trigonal ordered Cd0.375Zn0.625S0.5Se0.5 in P3m1, at a pressure of 4 GPa / TASK / calculated VBM–CBM gap: 2.3 eV
triclinic C12H16BN6NaS3 in P-1 / r2SCAN+rVV10 / mh* along b: 1.3 m_0
orthorhombic Pd2B in Pnnm / r2SCAN / reflectance dip wavelength: 620 nm / R at the reflectance dip: 38 %
tetragonal Cr5MnSi2 in P-4m2 / r2SCAN (remark: metallic, and in good metals electrons carry most of the heat) / B/G: 0.93 / longitudinal acoustic velocity: 6.97 km s⁻¹ / transverse sound velocity: 4.63 km s⁻¹ / average sound velocity: 5.07 km s⁻¹ / Debye temperature (ΘD): 667 K / minimum lattice thermal conductivity: 1.8 W/m·K
rhombohedral PbSnSe2 in R3m / rVV10 (remark: doubtful) / direction-averaged hole mass mh (harmonic mean): 0.297 m_0
trigonal BaInGaF6 in P3m1 / HSE06 / high-frequency dielectric constant: 2.83 / index of refraction (n): 1.68 / birefringence Δn: 0.045 / R (below Eg): 0.065 / electronic polarizability: 12.1 Å³ per formula unit
tetragonal FeNiPt2 in P4/mmm / r2SCAN / Js: 1.11 T / spin polarisation at the Fermi level: -52 %
Ba2Mn2As2O in C2/m / r2SCAN / mean local plus induced spin moment per Mn atom: 5 Bohr magnetons
rhombohedral CaMgTe2 in R-3m / HSE06 / calculated VBM–CBM gap: 2.4 eV
orthorhombic MgCr2O5 in Cmcm / PET-OMat-S (machine-learned potential) (remark: doubtful: it relaxed to a cell whose proportions differ from the given one's by over 8%) / lowest q = 0 optical phonon frequency ν_opt (minus sign if imaginary): 80.85 cm^-1
Mn2CrSbO6 in P21/c / r2SCAN+U / Mn RMS displacement per axis at 298 K: 0.081 angstrom / Cr RMS displacement per axis at 298 K: 0.055 angstrom / Sb RMS displacement per axis at 298 K: 0.052 angstrom / O RMS displacement per axis at 298 K: 0.081 angstrom
trigonal PrAl3Br12 in P3121 / r2SCAN+rVV10 (remark: 4f levels left out) / distance to the convex hull: 12 meV atom⁻¹ / D_calc: 3.49 g/cm³